First-principles data

Task: estimate the MS0 result for ordered In$_{0.5}$Al$_{0.5}$Sb (P$\bar{4}$m2) (+0.8% (001) biaxial strain).
Answer: calculated direct gap E$_{g}$,dir 0.768 eV

Task: estimate the HSE06 result for MgSnSiO$_{5}$ (Cc).
Answer: calculated direct gap E$_{g}$,dir 5.114 eV

Q: What does r2SCAN give for GaAl$_{2}$P$_{2}$As (I$\bar{4}$m2) (ε_[110] = +1.5%, uniaxial)?
A: The calculated direct gap E$_{g}$,dir is 1.962 eV.

Q: What does HSE06+D3(BJ) give for C$_{6}$H$_{14}$O$_{5}$ (C2) (at a pressure of 6 GPa)?
A: The calculated direct gap E$_{g}$,dir is 7.952 eV and the hole effective mass (harmonic mean over directions) is 1.723 m_0.

Q: What does r2SCAN+D3(BJ) give for TeSe$_{2}$ (C2)?
A: The calculated direct gap E$_{g}$,dir is 0.874 eV.

Task: estimate the HSE06 result for SrIn2P2 (R-3m) (on the lattice of CaIn2P2).
Answer: calculated direct gap E$_{g}$,dir 1.169 eV

Task: estimate the vdW-DF result for Y$_{2}$C$_{3}$N$_{6}$ (C2/m) (+1.2% (001) biaxial strain).
Answer: calculated direct gap E$_{g}$,dir 2.694 eV

Task: estimate the B3LYP result for the cesium lead iodide CsPbI$_{3}$ (Cmcm) (-0.8% (001) biaxial strain).
Answer: calculated direct gap E$_{g}$,dir 3.584 eV and optical transition energy (median) 5.994 eV